MnNbZn4 in F-43m | GGA-PBEsol | total magnetic moment 0.46 μB per formula unit
Sr3CeHg4 in Im-3m | GGA-PBEsol (remark: another spin order may be lower) | magnetic moment 1.10 μB/formula unit
sigma-Ni2P2O7 | HSE (remark: not the ground state) | magnetic moment 4.00 μB/formula unit
MnGe2 in I4/mcm | GGA-PBEsol (remark: other calculations of this phase find no net moment) | total magnetic moment per formula unit 1.43 μB
KInBr4 in Pnna | HSE06+D3 | magnetic moment per formula unit 0.00 μB
La4Y26HgN30 in Pmmm | r²SCAN | total spin moment 0.00 μB per formula unit
Li4Ca3Si2N6 in P-1 | GGA-PBEsol | magnetic moment 0.00 μB per formula unit
Hf3Ti3Ge2B in P-62m | r²SCAN | total spin moment per formula unit 0.00 μB
YCuTh2O5S in P4/nmm | r²SCAN | total magnetic moment 0.00 μB per formula unit
RbNaAl2(CN2)4 in P2_12_12 | r2SCANh | magnetic moment per formula unit 0.00 μB
AcNiSb in P6_3/mmc | r²SCAN | magnetic moment 0.00 μB per formula unit
La4PdO8 in Cmmm | r2SCAN+U+rVV10 | net magnetic moment 0.00 μB per formula unit
LiYB12 in Fm-3m | r²SCAN | magnetic moment 0.00 μB/formula unit
Ag2Zn2O3(O2) in P-4m2 | r²SCAN | magnetic moment per formula unit 0.00 μB
Na2Li2VO4 in Cmcm | PBE+U (remark: another spin order may be lower) | net magnetisation per formula unit 1.00 μB
Mn3FeSn2F12 in C2 | r²SCAN (remark: another spin order may be lower) | net magnetic moment 19.00 μB per formula unit